thallium calcium bromide Tl₂CaBr₄ [No. 55] | HSE06 | theoretical smallest direct band-gap energy E_g,dir: 3.72 eV | theoretical band gap in the presence of spin-orbit coupling: 3.45 eV | theoretical lowest direct bandgap including spin-orbit interaction: 3.45 eV
rubidium gold iodide RbAuI₃ [No. 12], structure from r2SCAN with the rVV10 vdW correction | HSE06 with spin-orbit coupling | theoretical smallest direct band-gap energy E_g,dir: 0.91 eV
inverse weberite MnFeF₅·2H₂O | HSE06 | theoretical smallest direct band-gap energy E_g,dir: 2.58 eV
bismuth iron gallium oxide Bi₂FeGaO₆ [No. 146] | r2SCAN+U | theoretical smallest direct band-gap energy E_g,dir: 2.59 eV | theoretical band gap in the presence of spin-orbit coupling: 2.46 eV
hafnium zirconium palladium antimonide Hf₂ZrPd₄Sb₄ [No. 121] | HSE06 | theoretical smallest direct band-gap energy E_g,dir: 1.25 eV | theoretical band gap in the presence of spin-orbit coupling: 0.92 eV | theoretical lowest direct bandgap including spin-orbit interaction: 1.22 eV
bismuth gallium oxide BiGaO₃ [No. 14] | HSE06 | theoretical smallest direct band-gap energy E_g,dir: 4.39 eV | theoretical band gap in the presence of spin-orbit coupling: 4.06 eV | theoretical lowest direct bandgap including spin-orbit interaction: 4.12 eV
ordered Mg₀.₅Hg₀.₅SiAs₂ [No. 82] | HSE06 | theoretical smallest direct band-gap energy E_g,dir: 1.49 eV
TlYSi2O6 [C2/c] | HSE06 | theoretical smallest direct band-gap energy E_g,dir: 5.50 eV | theoretical band gap in the presence of spin-orbit coupling: 5.16 eV | theoretical lowest direct bandgap including spin-orbit interaction: 5.26 eV
weberite-type Na₂MgGaF₇ | HSE06 | theoretical smallest direct band-gap energy E_g,dir: 8.49 eV | theoretical band gap in the presence of spin-orbit coupling: 8.33 eV
ordered Cs₀.₅K₀.₅YbBi [No. 99] | HSE06 | theoretical smallest direct band-gap energy E_g,dir: 1.34 eV | theoretical band gap in the presence of spin-orbit coupling: 0.86 eV | theoretical lowest direct bandgap including spin-orbit interaction: 0.86 eV
ordered Hg₀.₅Cd₁.₅Nb₂O₇ [No. 5] | HSE06 | theoretical smallest direct band-gap energy E_g,dir: 3.78 eV
CdAl₄Sb₄S [No. 160] | HSE06 | theoretical smallest direct band-gap energy E_g,dir: 1.35 eV
zinc oxide [No. 65] | HSE06 | theoretical smallest direct band-gap energy E_g,dir: 2.32 eV [experiment: ZnO (P63mc): band gap 3.4 eV (298 K)]
monoclinic CuMnO₂ | HSE06 | theoretical smallest direct band-gap energy E_g,dir: 2.49 eV
magnesium aluminum sulfide Mg₂Al₂S₅ [No. 164] | HSE06 | theoretical smallest direct band-gap energy E_g,dir: 3.20 eV | theoretical band gap in the presence of spin-orbit coupling: 2.90 eV
calcium ytterbium iron nitride CaYbFeN₂ [No. 12] | HSE06 | theoretical smallest direct band-gap energy E_g,dir: 0.76 eV
AlPO4 [C2] | HSE06 | theoretical smallest direct band-gap energy E_g,dir: 7.47 eV | theoretical band gap in the presence of spin-orbit coupling: 7.43 eV [experiment: AlPO4 (phase not stated): optical gap 8.1 eV]
BaSn(SO₄)₂ [No. 147] | HSE06 | theoretical smallest direct band-gap energy E_g,dir: 5.16 eV | theoretical band gap in the presence of spin-orbit coupling: 5.05 eV | theoretical lowest direct bandgap including spin-orbit interaction: 5.10 eV
bismuth cobalt oxide Bi₃CoO₆ [No. 36] | HSE06 | theoretical smallest direct band-gap energy E_g,dir: 2.66 eV | theoretical band gap in the presence of spin-orbit coupling: 2.45 eV
gallium hafnium selenide Ga₄HfSe₆ [No. 166] | r2SCAN+D4 | theoretical smallest direct band-gap energy E_g,dir: 1.39 eV
CrPSeS₃ [No. 12] | HSE06 | theoretical smallest direct band-gap energy E_g,dir: 2.16 eV
FrCaPS4 [P21/m] | HSE06 | theoretical smallest direct band-gap energy E_g,dir: 3.81 eV | theoretical band gap in the presence of spin-orbit coupling: 3.71 eV | theoretical lowest direct bandgap including spin-orbit interaction: 3.81 eV
NaLiMn(CO₃)(PO₄) [No. 4] | HSE06 | theoretical smallest direct band-gap energy E_g,dir: 2.88 eV
Ba2AgBi [Fm-3m] | HSE06 | theoretical smallest direct band-gap energy E_g,dir: 0.76 eV | theoretical band gap in the presence of spin-orbit coupling: 0.23 eV | theoretical lowest direct bandgap including spin-orbit interaction: 0.70 eV